Computed values

C8H7ClO2 (space group P2_1/c) by HSE06 => calculated E_gap 5.28 eV
rubidium iodate (space group R3m) by the Bethe-Salpeter equation for an X-ray absorption spectrum (on r2SCAN's bands) => Bethe–Salpeter O 1s photoabsorption cross section at the lowest-energy peak 2.74 Mb
Y2Cu2Si (space group C2/c) by r2SCAN => 4d-projected local density of states at the Fermi level per eV per yttrium atom 0.97, 3d-projected local density of states at the Fermi level per eV per copper atom 0.095, 3p-projected local density of states at the Fermi level per eV per silicon atom 0.27
MgPd4Zn2Zr (space group P4/mmm) by r2SCAN => formation energy from the elements -0.66 eV/atom
CdZnTe2 (112) [zincblende (110)]/ZnSnSb2 (110), lattice match 2 by HSE06 (remark: not checked against measurements) => valence band step from ZnSnSb2 to CdZnTe2 -0.76 eV, conduction band step from ZnSnSb2 to CdZnTe2 0.41 eV
AlCu2Pt (space group I-4m2), lattice fixed to that of PtNi2Al by HSE06 => calculated E_gap 0.00 eV
Ir2La3Si4 (space group C2/m) by r2SCAN (remark: metallic, and in good metals electrons carry most of the heat) => B/G 2.34, longitudinal acoustic velocity 4.58 km s⁻¹, speed of sound (transverse waves) 2.39 km s⁻¹, Debye sound velocity vD 2.67 km s⁻¹, Debye temperature θD 284 K, minimal lattice thermal conductivity (k_min) 0.66 W/mK
SrZn2P2 (0001)/La2TiO5 (001) by r2SCAN+rVV10 with HSE06 band edges => valence band step from La2TiO5 to SrZn2P2 2.90 eV, conduction band step from La2TiO5 to SrZn2P2 -0.75 eV